First-principles data

- a-W₀.₄₅B₀.₃₂Ta₀.₂₃: r2SCAN (remark: a learned potential made the glass; not converged) S(300 K) -4.5 uV/K
- a-Ni-W (50 at.% W, balance Ni): r2SCAN (remark: a learned potential made the glass; not converged) S(300 K) 2.0 uV/K